Computed values

[r2SCAN with spin–orbit coupling] FeRh2Pt in P4/mmm: theoretical maximum energy product = 160 kJ/m³, spin magnetization μ₀M = 0.90 T